Calculated properties

## tetragonal Ti4IrCu (#123)
optB88-vdW results
volume: 15.4 Å³ per atom

## triclinic PbC2NH8I2Br (#1)
DFT-r2SCAN results
electronic permittivity by r2SCAN: 4.44

## spinel ZnIn2O4 (#227)
DFT-r2SCAN results
field gradient Vzz (Zn): 0.00 ×10²¹ V/m²
field gradient Vzz (In): -1.07 ×10²¹ V/m²
field gradient's asymmetry (In): 0.00
quadrupole coupling size (In): 19.9 MHz
highest NQR line (In): 3.32 MHz
field gradient Vzz (O): 3.53 ×10²¹ V/m²

## SrAu2F8 (I422)
DFT-r2SCAN results
bulk over shear modulus: 2.50
longitudinal sound speed: 2.92 km/s
transverse sound speed: 1.49 km/s
mean sound speed: 1.67 km/s
Debye temperature: 195 K
minimum lattice thermal conductivity: 0.51 W/(m K)

## Y4AsS2 (C2/m)
DFT-r2SCAN results
states at the Fermi level per eV per atom of its element (Y 4d): 0.64
states at the Fermi level per eV per atom of its element (As 4s): 0.002
states at the Fermi level per eV per atom of its element (As 4p): 0.12
states at the Fermi level per eV per atom of its element (S 3p): 0.050

## orthorhombic Ti4SiC2 (#63)
DFT-r2SCAN results
colour CIELAB (L*): 74
colour CIELAB (a*): -1
colour CIELAB (b*): -2
colour CIELAB (C*): 2

## monoclinic ReO3F (#13)
r²SCAN+rVV10 results
net moment: 0.00 μB per atom

## tetragonal Sc4Mg5Zr4 (#87)
DFT-r2SCAN results
energy of formation: 0.02 eV per atom

## tetragonal NaSn5 (#113)
DFT-r2SCAN results
states at Fermi level with spin-orbit coupling: 0.16 per eV per atom

## orthorhombic CaPtP (#26), electron carriers
HSE06 + SOC results
Seebeck coefficient at 600 K (doping 1e+18 per cm³): -22 μV/K
Seebeck coefficient at 600 K (doping 1e+19 per cm³): -38 μV/K
Seebeck coefficient at 600 K (doping 1e+20 per cm³): -125 μV/K
Seebeck coefficient at 600 K (doping 1e+21 per cm³): -61 μV/K

## hexagonal MnFeNi6 (#187)
DFT-r2SCAN results
energy of formation: -0.14 eV per atom

## WO(PO4) (C2/c)
r²SCAN+U results
sizes of spin moments (with spin-orbit coupling, W): 0.43 μB

## orthorhombic Ni9GaB8 (#63)
revTPSS results
calculated band gap: 0.00 eV

## monoclinic Ir3Cu4Al3 (#10)
DFT-HSE06 results
density of states within about 0.2 eV of the Fermi level: 0.356 states/eV per atom

## FeGa2S4 (P-3m1), spins alternating (10-10) planes
SOGGA11 results
calculated band gap: 0.00 eV

## rhombohedral RbH3 (#160)
DFT-r2SCAN results
energy above hull: 53 meV/atom
cohesive energy: 2.01 eV/atom
density: 1.97 g/cm³

## C15H21NO3 (P21)
r²SCAN + SOC results
valence spin splitting: 0.00 meV
conduction spin splitting: 0.00 meV

## hexagonal CaPd2Zn3 (#191)
DFT-r2SCAN results
remark: metallic, and in good metals electrons carry most of the heat
bulk over shear modulus: 2.39
longitudinal sound speed: 4.59 km/s
transverse sound speed: 2.38 km/s
mean sound speed: 2.66 km/s
Debye temperature: 306 K
minimum lattice thermal conductivity: 0.78 W/(m K)

## tetragonal Li2GeVO5 (#129)
r²SCAN+U and HSE06 results
strongest infrared line: 730 cm-1
strongest infrared line's intensity: 2035 km/mol
total infrared intensity: 6052 km/mol
highest polar longitudinal frequency: 994 cm-1

## La3Ag4P4O2 (I4/mmm)
DFT-r2SCAN results
elastic constant (C11): 155 GPa
elastic constant (C12): 54.2 GPa
elastic constant (C13): 57.9 GPa
elastic constant (C33): 104 GPa
elastic constant (C44): 33.7 GPa
elastic constant (C66): 47.6 GPa

## hexagonal CaCu2In3 (#191)
DFT-r2SCAN results
absorption of a small sphere in water (400 to 700 nm): 17 μm²/μm³
absorption of a small sphere in water (700 to 1350 nm): 3.6 μm²/μm³

## TaNi2Te2Se (P21/m)
DFT-HSE06 results
calculated band gap: 0.00 eV

## orthorhombic HfCu5Al7 (#44)
DFT-r2SCAN results
energy of formation: -0.31 eV per atom

## cubic W3Cr (#225)
DFT-r2SCAN results
calculated band gap with spin-orbit coupling: 0.00 eV